At the AM05 level, Ba$_2$IrCu (Amm2, No. 38) shows a unit cell volume (8 atoms) of 228.5 Å³.
At the DFT-r2SCAN level, Rb$_2$SrIn (P4/mmm, No. 123) shows a unit cell volume (4 atoms) of 228.2 Å³.
At the DFT (LDA) level, Cs2KRbS2 (P-4m2) shows a unit cell volume of 225.9 Å³, a number of atoms in the cell of 6 and a volume per atom of 37.65 Å³.
According to DFT-r2SCAN, Ba$_3$HfRu$_2$O$_9$ (P6$_3$/mmc, No. 194) has a conventional cell volume (Z = 2) of 414.9 Å³ and a volume per atom of 13.83 Å³.
At the DFT-PBE level, zinc-blende ZnS (F-43m) shows a conventional cell volume of 161.7 Å³ and a number of formula units Z of 4.
According to RPBE, SiCO$_4$ (Cc, No. 9) has a unit-cell volume of 258.1 Å³ and a number of atoms in the cell of 24.
At the MACE-MPA-0+D3(BJ) (machine-learned potential) level, CaAl$_2$ZrO$_6$ (R3, No. 146) shows a unit cell volume (hexagonal axes) of 306.5 Å³ and a number of formula units Z of 3.
At the DFT-r2SCAN level, Gd$_8$Ti$_4$O$_{19}$ (P$\bar{1}$, No. 2) shows a cell volume of 888.5 Å³ and a number of formula units Z of 2.